First-principles data

Sr2TiReO6 (I4/m, tetragonal)
functional: r2SCAN+U
density: 6.85 g/cm3
N(EF): 0.046 per eV per atom

Nb5Se4 (I4/m, tetragonal)
functional: r2SCAN+rVV10
density: 7.69 g/cm3
energy relative to competing phases: 1 meV atom⁻¹
cohesive energy Ec: 5.78 eV per atom
N(EF): 0.52 per eV per atom

WB2Se3S (P3m1)
functional: r2SCAN+rVV10
density: 6.44 g/cm3
energy relative to competing phases: 39 meV atom⁻¹
cohesive energy Ec: 5.01 eV per atom

Rh2VSi (I4/mmm, tetragonal)
functional: DFT (PBE)
density: 8.85 g/cm3
cohesive energy Ec: 5.96 eV per atom
N(EF): 0.72 per eV per atom